First-principles data

WMoSe4 (P-6m2), at 600 K by r2SCAN+rVV10 => phonon frequency at which cumulative κ_lat reaches 50% of the total 68 cm⁻¹, phonon frequency at which cumulative κ_lat reaches 90% of the total 118 cm⁻¹
L12 VRh3, at 600 K by r²SCAN => phonon frequency at which cumulative κ_lat reaches 50% of the total 135 cm⁻¹, phonon frequency at which cumulative κ_lat reaches 90% of the total 197 cm⁻¹
HoMnO3 (Pnma), at 300 K by r2SCAN+U => phonon frequency at which cumulative κ_lat reaches 50% of the total 64 cm⁻¹, phonon frequency at which cumulative κ_lat reaches 90% of the total 366 cm⁻¹
SbBO3 (P21/c), at 300 K by r2SCAN+rVV10 => phonon frequency at which cumulative κ_lat reaches 50% of the total 47 cm⁻¹, phonon frequency at which cumulative κ_lat reaches 90% of the total 362 cm⁻¹
stannite-type Cu2FeGeSe4, at 300 K by r²SCAN => phonon frequency at which cumulative κ_lat reaches 50% of the total 33 cm⁻¹, phonon frequency at which cumulative κ_lat reaches 90% of the total 80 cm⁻¹
FeAu3O6 (C2/m), at 300 K by r2SCAN+U => phonon frequency at which cumulative κ_lat reaches 50% of the total 67 cm⁻¹, phonon frequency at which cumulative κ_lat reaches 90% of the total 147 cm⁻¹
Na4IrO4 (I4/m), at 300 K by r²SCAN => phonon frequency at which cumulative κ_lat reaches 50% of the total 62 cm⁻¹, phonon frequency at which cumulative κ_lat reaches 90% of the total 183 cm⁻¹
ScNbSi2O8 (I-4m2), at 600 K by r²SCAN => phonon frequency at which cumulative κ_lat reaches 50% of the total 118 cm⁻¹, phonon frequency at which cumulative κ_lat reaches 90% of the total 347 cm⁻¹
YZnF5 (C2/c), at 300 K by r²SCAN => phonon frequency at which cumulative κ_lat reaches 50% of the total 69 cm⁻¹, phonon frequency at which cumulative κ_lat reaches 90% of the total 265 cm⁻¹
perovskite CaZrS3 (Pnma), at 300 K by r²SCAN => phonon frequency at which cumulative κ_lat reaches 50% of the total 51 cm⁻¹, phonon frequency at which cumulative κ_lat reaches 90% of the total 153 cm⁻¹
Ba3TeSe2 (P-3m1), at 300 K by r2SCAN+rVV10 => phonon frequency at which cumulative κ_lat reaches 50% of the total 52 cm⁻¹, phonon frequency at which cumulative κ_lat reaches 90% of the total 88 cm⁻¹
VO(OH)2 (C2/c), at 300 K by r2SCAN+U+rVV10 => phonon frequency at which cumulative κ_lat reaches 50% of the total 107 cm⁻¹, phonon frequency at which cumulative κ_lat reaches 90% of the total 291 cm⁻¹
MgBeTe2 (I-42d), at 300 K by r2SCAN+rVV10 => phonon frequency at which cumulative κ_lat reaches 50% of the total 48 cm⁻¹, phonon frequency at which cumulative κ_lat reaches 90% of the total 97 cm⁻¹
RbCu3Se2 (P-3m1), at 300 K by r2SCAN+rVV10 => phonon frequency at which cumulative κ_lat reaches 50% of the total 34 cm⁻¹, phonon frequency at which cumulative κ_lat reaches 90% of the total 83 cm⁻¹
CrGeWO6 (P42nm), at 300 K by r2SCAN+U => phonon frequency at which cumulative κ_lat reaches 50% of the total 76 cm⁻¹, phonon frequency at which cumulative κ_lat reaches 90% of the total 187 cm⁻¹
Mg6ZrO8 (Fm-3m), at 300 K by r²SCAN => phonon frequency at which cumulative κ_lat reaches 50% of the total 98 cm⁻¹, phonon frequency at which cumulative κ_lat reaches 90% of the total 236 cm⁻¹